With PBE, we obtain for β-cristobalite aluminum phosphate a total spin moment of 0.00 μB/formula unit.

With r2SCAN+rVV10, we obtain for CSb7 in R3m a total spin moment of 0.00 μB/formula unit.

Calculations on Sc2Hf4C7 in I4/mmm with r2SCAN yield a total spin moment of 0.00 μB/formula unit.

Calculations on AsCl2F in P-1 with r2SCAN+rVV10 yield a total spin moment of 0.00 μB/formula unit.

Calculations on ZrFeZn4 in F-43m with r2SCAN yield a total spin moment of 0.00 μB/formula unit.

Calculations on MnCu3As2 in Pmma with r2SCAN yield a total spin moment of 0.00 μB/formula unit.

Calculations on Nb4Rh3B6 in Cc with r2SCAN yield a total spin moment of 0.00 μB/formula unit.

Calculations on KYCrO4 in Pbcm with r2SCAN yield a total spin moment of 0.01 μB/formula unit.